First-principles data

Crystal & Space group & System & Functional & Remark & Result \\
\hline
SrPb5Si2Cl4 & C2/m & - & HSE & - & formation enthalpy -0.6 eV atom⁻¹ \\
V4OF11 & P1 & - & r2SCAN+U & - & Curie transition temperature 47 K; mean-field estimate of the ordering temperature 215 K; θCW 113 K; magnon energy bandwidth 174 meV; magnon stiffness 37 meV Å²; exchange stiffness coefficient 0.52 pJ/m \\
NiZr6N4 & Cmcm & - & r²SCAN & - & average QTAIM charge of Ni -2.11 e; average QTAIM charge of Zr 1.66 e; average QTAIM charge of N -1.96 e \\
CaMn3SiGe3O12 & R-3 & - & PBEsol+SOC & not the ground state & electron effective mass m* 0.38 mₑ \\
Sc3SbTe3 & I4132 & (100)-oriented surface & r²SCAN & - & adsorption energy of intact NH3 (r²SCAN) -1.19 eV \\
half-Heusler ZrNiSn & F-43m & holes & HSE06 with spin–orbit coupling & - & Seebeck coefficient (1e+18 cm⁻³ doping, 300 K) 608 μV/K; Seebeck coefficient (1e+19 cm⁻³ doping, 300 K) 410 μV/K; Seebeck coefficient (1e+20 cm⁻³ doping, 300 K) 214 μV/K; Seebeck coefficient (1e+21 cm⁻³ doping, 300 K) 59 μV/K \\
Nb3B2 & P4/mbm & Pb_Nb (12-fold site), 4.17% Pb substitution & HSE & - & N(E) within ~0.4 eV of EF 0.236 states/eV per atom \\
TlAuCl4 & C2/c & - & r2SCAN+rVV10 & - & RMS atomic displacement (Cl, a axis, 298 K) 0.192 Å; RMS atomic displacement (Cl, b axis, 298 K) 0.170 Å; u_rms of Cl along c at 298 K 0.174 Å \\